First-principles data

I41/a HfGeO4(001) on F-43m BAs(100); r2SCAN+rVV10; interface separation energy 1.24 J/m²; d_min (film–substrate) 1.50 Å; interface dipole barrier -1.43 eV
Ba3CeU2O9 (P3m1); r2SCAN+U shifted to the HSE06 gap; theoretical excess of the optical onset over the energy gap 0.24 eV; direct absorption edge (α = 10 μm⁻¹) 5.59 eV; direct optical absorption coefficient α at λ = 589 nm 0.47 per μm; ideal solar cell efficiency for a 0.5 μm thick absorber with direct absorption only 16.7 %
ScRhP (No. 11); r²SCAN; average QTAIM charge of Sc 1.60 e; average QTAIM charge of Rh -0.59 e; average QTAIM charge of P -1.02 e
CaCuP₂O₇ (No. 2); r2SCAN shifted to the HSE06 gap; refractive index at 589 nm at 27° to the c axis 1.63; refractive index for 589 nm light polarised at an angle of 32° to the a-axis 1.72; refractive index n at 7° from [010] (λ = 589 nm) 1.77
BaPt₂In (No. 166); r²SCAN; unscreened Drude plasma energy 4.77 eV; smallest principal value of unscreened ħω_p 2.05 eV; lowest plasmon energy 9.77 eV; −Re(ε)/Im(ε) at a wavelength of 633 nm 0.44; solar-weighted absorptance of an optically thick sample 42 %
Cs₂Al₂N₂S (No. 12); mBJ; theoretical band gap 2.45 eV
MgCdSi₂P₄ (No. 82); HSE; theoretical Eg (direct) 2.11 eV; theoretical E_gap with SO coupling 2.11 eV
TaMoFe₄ (No. 216); r²SCAN; unscreened Drude plasma energy 3.10 eV; lowest plasmon energy 9.78 eV; solar-weighted absorptance of an optically thick sample 38 %; visible transmittance T_vis at a film thickness of 10 nm 14 %; mean interband ε″ (800–2500 nm) 62